First-principles data

compound & symmetry & case & functional & theoretical electronic band gap [eV] \\
\hline
trigonal InAl$_3$N$_4$ & P3m1 & +1% axial strain in the [0001] direction & hybrid DFT (HSE06) & 2.48 \\